YScN₂ (space group No. 12) / HISS / unit cell volume: 310.2 Å³ / number of formula units Z: 6
Nb2O2N (space group P-3m1) / r2SCAN+rVV10 / unit cell volume (5 atoms): 57.15 Å³
wurtzite MgO (space group No. 186) / DFT (PBE) / unit cell volume: 48.56 Å³ / number of formula units Z: 2
PdSnTe (space group No. 198) / r2SCAN+rVV10 / unit cell volume (Z = 4): 279.6 Å³
VCu₂Ga₅ (space group No. 139) / r2SCAN meta-GGA / unit cell volume: 227.4 Å³ / number of atoms in the cell: 16 / volume per atom: 14.21 Å³
BiAs₂SbSe₂Te₄ (space group No. 6) / r2SCAN+rVV10 / unit cell volume: 589.1 Å³ / number of atoms in the cell: 20
Pb₂SSe (space group No. 31) / rVV10 / unit cell volume (8 atoms): 231.5 Å³ / volume per atom: 28.94 Å³
Ba(ClO3)2·H2O (space group C2/c) / r2SCAN meta-GGA / unit cell volume: 659.0 Å³ / number of formula units Z: 4 / volume per atom: 13.73 Å³
CuCoSnS₄ (space group No. 74) / r2SCAN meta-GGA / unit cell volume (28 atoms): 499.0 Å³
HgSn₃SbP (space group No. 11) / r2SCAN+rVV10 / unit cell volume (Z = 2): 324.5 Å³ / volume per atom: 27.04 Å³
Sn₂Pt₃S₅Se₅ (space group No. 156) / r2SCAN+D3(BJ) / unit cell volume: 327.4 Å³ / number of atoms in the cell: 15 / volume per atom: 21.82 Å³
GaAl₂Sb₃ (space group No. 119) / r2SCAN meta-GGA / unit cell volume: 352.1 Å³ / number of atoms in the cell: 12
Fe₃Ge (space group No. 223) / r2SCAN meta-GGA / unit cell volume (8 atoms): 99.20 Å³
LiCuSn₂ (space group No. 164) / MACE-MPA-0 (machine-learned potential) / unit cell volume (4 atoms): 85.28 Å³
AuAlO₂ (space group No. 119) / HSE06 hybrid DFT / unit cell volume (8 atoms): 110.2 Å³
Tl₃UI₂F₆ (space group No. 12) / r2SCAN+U / unit cell volume (24 atoms): 747.6 Å³
Ca₂SnGeCl₈ (space group No. 2) / DFT-LDA / unit cell volume (12 atoms): 304.0 Å³
HgIn₄As₄Te (space group No. 160) / r2SCAN meta-GGA / unit cell volume (hexagonal axes, Z = 3): 894.0 Å³
AgCuZnSnTe₄ (space group No. 82) / MACE-MPA-0 (machine-learned potential) / unit cell volume: 502.5 Å³ / number of atoms in the cell: 16 / volume per atom: 31.41 Å³
LaY₅Al₂O₁₂ (space group No. 8) / DFT (PBEsol) / unit cell volume (40 atoms): 528.6 Å³
TiSnTe₄ (space group No. 156) / rVV10 / unit cell volume: 187.1 Å³ / number of formula units Z: 1
Mg4Zn7Al10 (space group P-3) / r2SCAN meta-GGA / unit cell volume: 342.1 Å³ / number of formula units Z: 1 / volume per atom: 16.29 Å³
NbPt₄ (space group No. 87) / DFT-LDA / unit cell volume: 150.7 Å³ / number of formula units Z: 2
MnCo₂Au (space group No. 25) / DFT (PBE) / unit cell volume (4 atoms): 53.99 Å³ / volume per atom: 13.50 Å³
PbSi₄C₅ (space group No. 160) / r2SCAN meta-GGA / unit cell volume (hexagonal axes): 352.7 Å³ / number of formula units Z: 3
C₁₃H₁₇F₂N₅O₂Pt (space group No. 2) / rVV10 / unit cell volume (80 atoms): 751.8 Å³
Zr₄FeCoAs₂ (space group No. 6) / r2SCAN meta-GGA / unit cell volume: 143.0 Å³ / number of formula units Z: 1 / volume per atom: 17.87 Å³
Ag₃Sc₂GeSe₆ (space group No. 12) / r2SCAN meta-GGA / unit cell volume (24 atoms): 520.8 Å³ / volume per atom: 21.70 Å³
Cd3Zn2S2Te3 (space group Imm2) / r2SCAN meta-GGA / unit cell volume: 565.5 Å³ / number of formula units Z: 2
Cu₂GeTe₃ (space group No. 44) / r2SCAN meta-GGA / unit cell volume: 321.7 Å³ / number of formula units Z: 2
BeAl₂Te₄ (space group No. 82) / DFT (PBEsol) / unit cell volume: 393.9 Å³ / number of formula units Z: 2 / volume per atom: 28.14 Å³
Al₄P₃Sb (space group No. 160) / r2SCAN-L / unit cell volume (hexagonal axes): 536.3 Å³ / number of formula units Z: 3 / volume per atom: 22.34 Å³